Computed values

## W5Si3(100) covered by NiSb(10-10)
r2SCAN+rVV10 results
ideal work of separation (W_sep): 1.78 J/m²
minimum distance across the interface d_min: 2.26 angstrom
contact potential difference Φ(NiSb) − Φ(W5Si3): 0.280 eV

## MgF2(110) covered by TiO2(110) (P42/mnm)
r2SCAN+rVV10 results
ideal work of separation (W_sep): 1.74 J/m²
minimum distance across the interface d_min: 2.03 angstrom
interface dipole: -0.421 eV

## Nb5Ge4 (Pnma)
GGA-PBEsol results
mass density: 8.49 g/cm3
decomposition energy (negative if stable): 49 meV per atom
N(EF): 0.59 per eV per atom

## Bi2Sn3Te6 (R3m, #160)
r2SCAN+rVV10 results
Bi 6s electron count per atom (filled states): 2.0
barycentre of the filled part of the Bi 6s band referenced to the Fermi energy: -11.72 eV
Bi 6p electron count per atom (filled states): 2.7
Sn 5s electron count per atom (filled states): 1.8
barycentre of the filled part of the Sn 5s band referenced to the Fermi energy: -6.54 eV
Sn 5p electron count per atom (filled states): 2.1

## AgGaTe2(110) with a P2O5(100) overlayer
r2SCAN+rVV10 with HSE06 band edges results
Ev(P2O5) - Ev(AgGaTe2): -5.73 eV
Ec(P2O5) - Ec(AgGaTe2): 0.822 eV

## CeThS4 (P4/mmm, #123)
r2SCAN meta-GGA results
zz component of the Ce electric-field-gradient tensor in its principal axis system: 0.72 ×10²¹ V/m²
quadrupole asymmetry parameter for cerium: 0.00
zz component of the Th electric-field-gradient tensor in its principal axis system: -1.42 ×10²¹ V/m²
quadrupole asymmetry parameter for thorium: 0.00
abs(CQ) for Th: 107 MHz
highest ν_NQR(Th): 32.0 MHz

## CaHf2ZrN4 (Imma, #74)
r2SCAN meta-GGA results
interband contribution to ε2 at 0.5 eV: 22
interband contribution to ε2 at 0.75 eV: 7.2
interband contribution to ε2 at 1 eV: 4.8
interband contribution to ε2 at 1.25 eV: 2.4
interband contribution to ε2 at 1.5 eV: 1.6
interband contribution to ε2 at 2 eV: 2.2

## C (Fd-3m), interstitial C next to interstitial C
r2SCAN meta-GGA results
donor level (+/0) above Ev: -0.07 eV
acceptor level (0/-) above Ev: 4.08 eV